First-principles data

We ran HSE on a (110) film of Sr2Ir (about 8 Å thick, with Rh for the outermost Ir) and found that its electron work function is 2.80 eV.
We ran r²SCAN on Sr2AgZn7(1 0 0) surface (P-4m2, #115) (SrZn4-terminated, with SrAgZn3 beneath) and found that its electron work function is 3.49 eV.
We ran r²SCAN on TiCoSi(1 0 0) surface (Pnma, #62) (Co-terminated, with Si beneath) and found that its electron work function is 4.87 eV.
We ran r²SCAN on V2NiGa(1 1 0) surface (Immm, #71) and found that its electron work function is 4.06 eV.
We ran r²SCAN on the (105) surface of CaIr2Ge2 (I4/mmm) and found that its electron work function is 3.68 eV.
We ran HISS+SOC on a (10-10) film of Ti2Ge (about 12 Å thick) and found that its electron work function is 4.13 eV.
We ran r²SCAN+rVV10 on Co4Pt(2 3 1) surface (I4/m, #87) and found that its electron work function is 4.74 eV.
When YCoAl2(0 0 1) surface (Cmcm, #63) (14.0 Å film) is calculated with SOGGA, the electron work function is 3.98 eV.